With DFT-r2SCAN, we obtain for orthorhombic Cu6 F11 O1 (Amm2, orthorhombic) an O magnetic moment of 0.14 μB. With MACE-MPA-0 (machine-learned potential), we obtain for HfCr2N (P4/nmm) a compression modulus of 242 GPa. Calculations on ruthenium on the strontium site in tausonite (SrTiO$_3$) with DFT-HSE06 (remark: The perfect crystal gains by a distortion that a defect or a carrier set off in the larger supercell, so it is probably unstable at 0 K, and these numbers are for the undistorted form) yield a charge-state transition level (+/0) referenced to the VBM of 2.24 eV, a charge-state transition level (+/0) under the CBM of 1.09 eV, a charge-state transition level (0/-) referenced to the VBM of 3.27 eV, a charge-state transition level (0/-) under the CBM of 0.07 eV, a charge-state transition level (-/2-) referenced to the VBM of 3.32 eV and a charge-state transition level (-/2-) under the CBM of 0.02 eV. Calculations on triclinic Ca(HSeO$_3$)$_2$·H$_2$O (P$\bar{1}$, triclinic) with DFT-r2SCAN yield a hole mass 8° off [01$\bar{1}$] of 4.3 m_e, a hole mass 13° off [011] of 11 m_e and a hole mass 9° off the a-axis of 34 m_e. With r²SCAN+rVV10, we obtain for HgCdTe2 (Pnma) (at 300 K) a median speed of the phonons responsible for heat conduction along the easiest heat-flow direction of 0.90 km/s and a median heat-carrier lifetime in the most thermally conductive direction of 5.6 ps. Calculations on tetragonal Bi1 Ga2 Rh5 Y2 (P4/mbm, tetragonal) with DFT-r2SCAN yield an average volume per atom of 17.5 Å^3/atom. With DFT-r2SCAN, we obtain for tetragonal Ir9 Sc1 Ta2 (P4/mmm, tetragonal) an average volume per atom of 14.9 Å^3/atom. With DFT-PBEsol, we obtain for rhombohedral O3 Si1 Zn1 (R$\bar{3}$c, rhombohedral) a formation energy from the elements of -1.99 eV/atom. As measured, O3 Si1 Zn1 (phase not stated) has a formation enthalpy of -1260 kJ/mol (298 K). With DD-RSH-CAM, we obtain for tungsten on the antimony site in monoclinic La1 O4 Sb1 (P2$_1$/c, monoclinic) a charge-state transition level (+/0) referenced to the VBM of 4.52 eV and a charge-state transition level (0/-) referenced to the VBM of 6.08 eV. With DFT-r2SCAN, we obtain for cubic Al1 Nb1 O6 Sr2 (Fm$\bar{3}$m, cubic) a phonon free energy at 50 K of 65 meV atom⁻¹, a phonon free energy at 100 K of 64 meV atom⁻¹, a phonon free energy at 200 K of 54 meV atom⁻¹, a phonon free energy at 298 K of 38 meV atom⁻¹, a phonon free energy at 600 K of -50 meV atom⁻¹ and a phonon free energy at 1000 K of -222 meV atom⁻¹. With DFT-r2SCAN, we obtain for Sr2Pd3Ge2 (C2/m) an electric field gradient (EFG) V$_{zz}$ at strontium nuclei of -6.62 ×10²¹ V/m², a η$_Q$(Sr) of 0.59, a Sr quadrupolar coupling constant C$_Q$ (absolute value) of 48.8 MHz, a highest Sr NQR frequency of 7.90 MHz, an electric field gradient (EFG) V$_{zz}$ at germanium nuclei of -5.69 ×10²¹ V/m² and a η$_Q$(Ge) of 0.36. With DFT-HSE06, we obtain for orthorhombic Cs1 Cu1 La2 S1 Se3 (Cmcm, orthorhombic) a calculated band-gap energy of 1.86 eV. Calculations on rhombohedral C1 N6 Nb1 Ti6 (R3m, rhombohedral) with DFT-r2SCAN yield a compression modulus of 296 GPa. With r²SCAN+U, we obtain for orthorhombic Ca1 Mo1 Ni1 O9 P2 (Pnma, orthorhombic) a hull distance of 9 meV atom⁻¹ and a mass density of 3.83 g cm⁻³. With r²SCAN+rVV10, we obtain for orthorhombic Li1 Na1 Te1 (Pnma, orthorhombic) an elastic tensor component C$_{11}$ of 51.2 GPa, an elastic tensor component C$_{12}$ of 14.6 GPa, an elastic tensor component C$_{13}$ of 12.5 GPa, an elastic tensor component C$_{22}$ of 55.1 GPa, an elastic tensor component C$_{23}$ of 20.6 GPa and an elastic tensor component C$_{33}$ of 42.4 GPa. Calculations on rhombohedral Ga1 Ir2 Mn1 (R$\bar{3}$m, rhombohedral) with DFT-r2SCAN yield a shear modulus μ of 105 GPa and an elastic modulus of 271 GPa. With DFT-HSE06, we obtain for sulfur on the carbon site neighboring a carbon self-interstitial in 4H-SiC (remark: S_C–C_i(+3) is lower with its parts further apart; the host may rearrange around S_C–C_i(+3); shallow levels aren't counted) a maximum stable charge of 3 e. Calculations on monoclinic Ca2 Cl3 I3 In2 (Cm, monoclinic) with DFT-PBEsol yield a transverse sound velocity v$_t$ of the polycrystalline aggregate of 1.510 km/s and a θ$_D$^el of 156.6 K. Calculations on Bi substituting for Ta in TaPd (P4/nmm) (1 in 16) with r²SCAN+rVV10+SOC yield a DOS within ~0.4 eV of E$_F$ of 0.505 states/eV per atom. With r²SCAN+rVV10, we obtain for K5CoO2Te (P4/mmm) an energy separation to the next valence band of the same spin of 0.02 eV. Calculations on tetragonal Be1 Ge2 N4 Zn1 (I$\bar{4}$, tetragonal) with DFT-r2SCAN yield an average phonon frequency of the Zn atoms of 207 cm-1, an average phonon frequency of the Be atoms of 560 cm-1, an average phonon frequency of the Ge atoms of 284 cm-1 and an average phonon frequency of the N atoms of 613 cm-1. With DFT-HSE06, we obtain for tetragonal Ag1 Cu1 Si1 Te4 Zn1 (I$\bar{4}$, tetragonal) a calculated minimum direct energy gap of 1.66 eV and a calculated band gap with SOC of 1.44 eV. Calculations on orthorhombic Al3 Hf1 Ir2 Pd1 Zr2 (Amm2, orthorhombic) with DFT-r2SCAN yield an occupation n_5d per Hf atom of 3.0, a centroid of the occupied Hf 5d PDOS (E$_F$ = 0) of -2.92 eV, an occupation n_4d per Zr atom of 3.0, a centroid of the occupied Zr 4d PDOS (E$_F$ = 0) of -2.74 eV, an occupation n_5d per Ir atom of 8.0 and a centroid of the occupied Ir 5d PDOS (E$_F$ = 0) of -3.29 eV. With r²SCAN + SOC, we obtain for negative charge carriers (e⁻) in monoclinic Ag1 Ga1 Se1 Te1 (Cc, monoclinic) (remark: The undoped crystal's own electrons and holes change the coefficient by 10 μV/K or more up to 10¹⁸ per cm³ at 900 K, and the second set's often at heavier doping and lower temperature too. Those values hang on the gap, and on giving electrons and holes the same relaxation time. r2SCAN usually makes a gap too narrow. HSE06 gives these bands a gap of 1.20 eV) a largest ratio of power factor to scattering time at 300 K of 1.1 ×10¹⁰ W/(m K² s), a largest ratio of power factor to scattering time at 600 K of 3.1 ×10¹⁰ W/(m K² s) and a largest ratio of power factor to scattering time at 900 K of 5.7 ×10¹⁰ W/(m K² s). With PET-MAD-S 1.6 (machine-learned potential), we obtain for tetragonal Al1 Cu2 Ga1 Te4 (I$\bar{4}$, tetragonal) (1 + 1 superlattice) a formation energy from the elements of -0.40 eV/atom. With r²SCAN+rVV10, we obtain for La6Si2Te3Se (C2/m) a spectral reflectance R(λ) at 450 nm of 30 %, a spectral reflectance R(λ) at 550 nm of 29 %, a spectral reflectance R(λ) at 633 nm of 28 % and a spectral reflectance R(λ) at 650 nm of 28 %. Calculations on monoclinic Ga1 Li3 O6 Rh2 (C2/m, monoclinic) with DFT-r2SCAN yield an electric field gradient (EFG) V$_{zz}$ at gallium nuclei of 2.20 ×10²¹ V/m², a η$_Q$(Ga) of 0.21, a Ga quadrupolar coupling constant C$_Q$ (absolute value) of 9.09 MHz, a highest Ga NQR frequency of 4.58 MHz, an electric field gradient (EFG) V$_{zz}$ at rhodium nuclei of -0.26 ×10²¹ V/m² and a η$_Q$(Rh) of 0.16. Calculations on monoclinic Nb2 Pt1 Se6 (C2/m, monoclinic) (-1.6% biaxial strain in the (010) plane) with r²SCAN+D3(BJ) yield a longest Se bond length in the first coordination shell of 2.717 angstrom and a strain perpendicular to the (010) plane of 0.497 %. Calculations on monoclinic Al2 In3 Sr3 (C2/m, monoclinic) with DFT-r2SCAN yield an average volume per atom of 30.5 Å^3/atom. Calculations on orthorhombic Ba2 Nb2 O7 (Cmc2$_1$, orthorhombic) (at 600 K) with DFT-r2SCAN yield a v$_{median}$ of heat carriers along the axis of smallest κ of 2.9 km/s and a median lifetime of phonons carrying heat along the worst-conducting direction of 21 ps. With DFT-HSE06, we obtain for CaAgRhF6 (P42nm) a calculated band-gap energy of 3.85 eV. With DFT-r2SCAN, we obtain for tetragonal Ga1 O6 P1 Yb2 (I4/m, tetragonal) a hull distance of 365 meV atom⁻¹, a cohesion energy of 5.27 eV/atom, a mass density of 8.87 g cm⁻³ and a SOC-corrected formation energy of -2.529 eV/atom.